DFT results

Cl4FeLi (space group Cmmm) by DFT (LDA) -> largest on-site spin moment 3.639 Bohr magnetons
BaFe2As2 (space group I4/mmm) by DFT-HSE06 -> minimum electron effective mass m*e,min over all directions 0.20 m0, largest principal electron effective mass 0.31 m0, electron density-of-states effective mass 0.27 m0, effective density of states at the conduction band edge at room temperature 3.6e+18 cm^-3, hole mass 0.74 m0, smallest principal hole effective mass 0.51 m0
Ru2YZn3 (space group P6/mmm) by PBEsol+SOC -> DOS within ~0.2 eV of EF 0.751 states/eV per atom
PdPt4Sb2 (space group P4/mmm) by r2SCAN+rVV10 -> heat of formation -0.3 eV/atom